Calculated properties

1. CsUZrTe5 in Pmma: r2SCAN+rVV10 energy above hull 0.0 meV/atom, cohesive energy 4.25 eV/atom, states at Fermi level 0.32 per eV per atom, unenhanced Sommerfeld coefficient 6.08 mJ/(mol K²), density 6.53 g/cm³, formation energy with spin-orbit coupling -1.087 eV/atom
2. NbPd14Ag in P4/mmm: r²SCAN energy above hull 27 meV/atom, cohesive energy 4.32 eV/atom, states at Fermi level 0.82 per eV per atom, unenhanced Sommerfeld coefficient 30.9 mJ/(mol K²), density 11.58 g/cm³
3. Sr4InGa3 in Pmm2: r²SCAN energy above hull 35 meV/atom, cohesive energy 2.74 eV/atom, states at Fermi level 0.72 per eV per atom, unenhanced Sommerfeld coefficient 13.52 mJ/(mol K²), density 4.29 g/cm³
4. Li3Mn2Cl8 in C2/m: r2SCAN+U energy above hull 43 meV/atom, states at Fermi level 0.43 per eV per atom, unenhanced Sommerfeld coefficient 13.0 mJ/(mol K²), density 2.55 g/cm³
5. Co2Sn in Pnma: r²SCAN energy above hull 236 meV/atom, cohesive energy 4.00 eV/atom, states at Fermi level 0.56 per eV per atom, unenhanced Sommerfeld coefficient 3.93 mJ/(mol K²), density 9.46 g/cm³, formation energy with spin-orbit coupling 0.237 eV/atom
6. Ni14GaSi in P4/mmm: r²SCAN energy above hull 31 meV/atom, cohesive energy 4.69 eV/atom, states at Fermi level 1.17 per eV per atom, unenhanced Sommerfeld coefficient 44.0 mJ/(mol K²), density 8.95 g/cm³
7. TaNb4Zn in P4/mmm: r²SCAN energy above hull 36 meV/atom, cohesive energy 5.89 eV/atom, states at Fermi level 0.94 per eV per atom, unenhanced Sommerfeld coefficient 13.26 mJ/(mol K²), density 9.87 g/cm³, formation energy with spin-orbit coupling -0.031 eV/atom
8. Zr6RuSb2 in P-62m: r²SCAN energy above hull 7 meV/atom, cohesive energy 5.72 eV/atom, states at Fermi level 0.96 per eV per atom, unenhanced Sommerfeld coefficient 20.34 mJ/(mol K²), density 7.56 g/cm³, formation energy with spin-orbit coupling -0.658 eV/atom
9. Ba2MgGa3 in Cm: r²SCAN energy above hull 56 meV/atom, cohesive energy 2.80 eV/atom, states at Fermi level 0.55 per eV per atom, unenhanced Sommerfeld coefficient 7.80 mJ/(mol K²), density 5.08 g/cm³
10. SrBiOsO6 in P-31c: r²SCAN energy above hull 24 meV/atom, cohesive energy 4.89 eV/atom, states at Fermi level 0.43 per eV per atom, unenhanced Sommerfeld coefficient 9.09 mJ/(mol K²), density 7.04 g/cm³, formation energy with spin-orbit coupling -1.591 eV/atom
11. SrLaPt2P2 in P6_3/mmc: r²SCAN energy above hull 0.0 meV/atom, cohesive energy 5.39 eV/atom, states at Fermi level 0.21 per eV per atom, unenhanced Sommerfeld coefficient 3.00 mJ/(mol K²), density 8.69 g/cm³, formation energy with spin-orbit coupling -1.398 eV/atom
12. CaAg in Cmcm: r²SCAN energy above hull 0.0 meV/atom, cohesive energy 2.78 eV/atom, states at Fermi level 0.62 per eV per atom, unenhanced Sommerfeld coefficient 2.94 mJ/(mol K²), density 4.58 g/cm³
13. Zr2Zn3Al3 in Pmmm: r²SCAN energy above hull 0.0 meV/atom, cohesive energy 3.81 eV/atom, states at Fermi level 0.28 per eV per atom, unenhanced Sommerfeld coefficient 5.20 mJ/(mol K²), density 5.74 g/cm³
14. ZrZn2Ga3 in Cmmm: r²SCAN energy above hull 64 meV/atom, cohesive energy 3.15 eV/atom, states at Fermi level 0.23 per eV per atom, unenhanced Sommerfeld coefficient 3.30 mJ/(mol K²), density 7.36 g/cm³
15. MnRhSe4 in P2/m: r2SCAN+rVV10 energy above hull 52 meV/atom, cohesive energy 3.91 eV/atom, states at Fermi level 0.42 per eV per atom, unenhanced Sommerfeld coefficient 5.94 mJ/(mol K²), density 6.58 g/cm³
16. Ac4NiRhBr2 in P2/m: r2SCAN+rVV10 energy above hull 0.0 meV/atom, cohesive energy 4.75 eV/atom, states at Fermi level 0.49 per eV per atom, unenhanced Sommerfeld coefficient 9.28 mJ/(mol K²), density 7.84 g/cm³, formation energy with spin-orbit coupling -1.110 eV/atom